Computed values

At the r2SCAN+D4 level, Bi2Ge2PoTe4 (P3m1, no. 156) shows a computed difference between the minimum direct gap and the fundamental band gap of the freestanding monolayer of 0.10 eV, an ionisation energy of a free-standing layer of 4.74 eV, a ΔE_vac across an isolated layer of 1.24 eV, a computed bandgap difference ΔEg (isolated layer minus bulk crystal) of 0.09 eV and an areal magnetization of an isolated monolayer of 0 μB per nm². At the r2SCAN+rVV10 level, BeNH2Br (P222_1, no. 17) shows a computed difference between the minimum direct gap and the fundamental band gap of the freestanding monolayer of 0.00 eV, an ionisation energy of a free-standing layer of 6.97 eV, a ΔE_vac across an isolated layer of 0.00 eV, a computed bandgap difference ΔEg (isolated layer minus bulk crystal) of 0.52 eV and an areal magnetization of an isolated monolayer of 0 μB per nm². At the r2SCAN+D3 level, CuNCl (C2/m, no. 12) shows a computed difference between the minimum direct gap and the fundamental band gap of the freestanding monolayer of 0.21 eV, an ionisation energy of a free-standing layer of 5.98 eV, a ΔE_vac across an isolated layer of 0.00 eV, a computed bandgap difference ΔEg (isolated layer minus bulk crystal) of 0.04 eV and an areal magnetization of an isolated monolayer of 0 μB per nm². At the r2SCAN+D4 level, α-germanium(II) telluride (R3m, no. 160) shows a computed difference between the minimum direct gap and the fundamental band gap of the freestanding monolayer of 0.36 eV, an ionisation energy of a free-standing layer of 5.51 eV, a ΔE_vac across an isolated layer of 0.09 eV, a computed bandgap difference ΔEg (isolated layer minus bulk crystal) of 1.52 eV and an areal magnetization of an isolated monolayer of 0 μB per nm². At the r2SCAN+rVV10 level, BiTe2 (C2/m, no. 12) shows a computed difference between the minimum direct gap and the fundamental band gap of the freestanding monolayer of 0.38 eV, an ionisation energy of a free-standing layer of 5.10 eV, a ΔE_vac across an isolated layer of 0.00 eV, a computed bandgap difference ΔEg (isolated layer minus bulk crystal) of 0.27 eV and an areal magnetization of an isolated monolayer of 0 μB per nm². According to rev-vdW-DF2, GaAsTe (Pmc2_1, no. 26) has a computed difference between the minimum direct gap and the fundamental band gap of the freestanding monolayer of 0.03 eV, an ionisation energy of a free-standing layer of 5.28 eV, a ΔE_vac across an isolated layer of 0.00 eV, a computed bandgap difference ΔEg (isolated layer minus bulk crystal) of 0.28 eV and an areal magnetization of an isolated monolayer of 0 μB per nm². According to r2SCAN+rVV10, BePb2O3 (R32, no. 155) has a computed difference between the minimum direct gap and the fundamental band gap of the freestanding monolayer of 0.21 eV, an ionisation energy of a free-standing layer of 5.42 eV, a ΔE_vac across an isolated layer of 0.00 eV, a computed bandgap difference ΔEg (isolated layer minus bulk crystal) of 1.04 eV and an areal magnetization of an isolated monolayer of 0 μB per nm².